When Ag3LiRb4F12 (#229) is calculated with DFT (r2SCAN), the volume is 15.8 Å³ per atom. We ran DFT (r2SCAN) on AlTeI (P21/c) and found that its volume is 37.9 Å³ per atom. When ScRuZn5 (P4/mmm) is calculated with r²SCAN+D3(BJ)-ATM, the volume is 16.4 Å³ per atom. We ran DFT (r2SCAN) on Tl2CeF6 (Immm) and found that its volume is 18.6 Å³ per atom.